Task: estimate the SG4 result for tetragonal Ca1 La1 N1 (P4/nmm).
Answer: volume of the conventional unit cell (6 atoms) 157.9 Å³ and volume per atom 26.31 Å³